Computed values

Formula  Symmetry  Method  Magnetic moment [μB/atom]
MgIn2SnP4  P-42m  r2SCAN+rVV10  0.00
CuMgAs  Pnma  HSEsol  0.00